Calculations on MgCd2ZnO4 (Amm2) with r2SCAN+rVV10 yield a volume of the conventional unit cell of 230.4 Å³ and a number of atoms in the cell of 16.

With DFT (r2SCAN), we obtain for Nb3Cr8Al (R3m) a unit-cell volume (hexagonal axes, Z = 3) of 484.2 Å³.

Calculations on LaYPd2 (P21/m) with DFT (r2SCAN) yield a volume of the conventional unit cell of 191.2 Å³ and a number of atoms in the cell of 8.

Calculations on ScCoGe (P-62m) with DFT (r2SCAN) yield a cell volume of 140.5 Å³, a number of formula units Z of 3 and a volume per atom of 15.61 Å³.

With rev-vdW-DF2, we obtain for CsGaI4 (P42/nmc) a volume of the unit cell (Z = 2) of 601.6 Å³.

Calculations on RbNa2Bi (Fm-3m) with MACE-MPA-0 (machine-learned potential) yield a cell volume V (16 atoms) of 533.5 Å³ and a volume per atom of 33.34 Å³.

With DFT-PBEsol, we obtain for fcc Ir (Fm-3m) a conventional cell volume (4 atoms) of 56.32 Å³.

Calculations on CsAg3Te2 (C2/m) with r2SCAN+rVV10 yield a conventional cell volume of 705.1 Å³ and a number of atoms in the cell of 24.

Calculations on MgFeCrO4 (P4122) with DFT (r2SCAN) yield a unit cell volume of 286.7 Å³, a number of atoms in the cell of 28 and a volume per atom of 10.24 Å³.

With hybrid DFT (HSE06), we obtain for VRh3 (Pm-3m) a cell volume (Z = 1) of 52.82 Å³.

Calculations on MoSi (P213) with DFT-PBEsol yield a unit cell volume (Z = 4) of 113.2 Å³.

Calculations on NbW2Mo3S6Se6 (P-62m) with rev-vdW-DF2 yield a unit cell volume (Z = 1) of 347.1 Å³.

With DFT-PBE, we obtain for Ba2CuS3 (P-6) a unit cell volume of 213.4 Å³, a number of formula units Z of 1 and a volume per atom of 35.56 Å³.

Calculations on WC-type MoN (P-6m2) with PBE+D2 yield a volume of the unit cell of 19.85 Å³ and a number of formula units Z of 1.

Calculations on HgSnZn2Te4 (C2/m) with DFT-PBEsol yield a unit cell volume of 407.9 Å³ and a number of atoms in the cell of 16.

Calculations on VTiTaO6 (P42nm) with DFT-PBEsol yield a conventional cell volume of 191.8 Å³ and a number of atoms in the cell of 18.